Simulation summary

Ca2Eu2In2N (space group I41/amd), neutral N vacancy
functional: DFT (r2SCAN)
vacancy-induced change in total magnetic moment: 1.3 μ_B

Zn2AlO2N (space group Cmc21), neutral Zn vacancy
functional: DFT (r2SCAN)
vacancy-induced change in total magnetic moment: 1.95 μ_B

Pt3In5 (space group C2/m), neutral Pt vacancy
functional: DFT (r2SCAN)
vacancy-induced change in total magnetic moment: 0.00 μ_B

ordered W0.25Mo0.75Se2 (space group P-6m2), neutral point defect V(Se)
functional: HSE06+D3
vacancy-induced change in total magnetic moment: 0.00 μ_B